## Nd2Pd3Sb4 in Pnma
r²SCAN+rVV10 results
unit-cell volume: 845.3 Å³
number of atoms in the cell: 36

## NaFeSe$_2$ in Fdd2
r²SCAN+rVV10 results
unit-cell volume (32 atoms): 782.1 Å³
volume per atom: 24.44 Å³

## KLiTlP in R3m
PBEsol+D3(BJ) results
unit-cell volume (hexagonal axes, Z = 3): 295.8 Å³

## ScCoSn in Fmmm
PBEsol results
unit-cell volume (Z = 8): 413.2 Å³
volume per atom: 17.22 Å³

## CsRb2TcO4 in I-4
r2SCAN results
unit-cell volume (Z = 2): 357.9 Å³

## Mg$_3$Be$_4$S$_3$Te$_4$ in R3m
PET-OMat-S (machine-learned potential) results
unit-cell volume (hexagonal axes, Z = 3): 975.5 Å³

## antifluorite Mg$_2$Si
r²SCAN+rVV10 results
unit-cell volume: 253.3 Å³
number of formula units Z: 4

## α-BiFeO$_3$
HSE06 results
unit-cell volume (hexagonal axes): 376.8 Å³
number of atoms in the cell: 30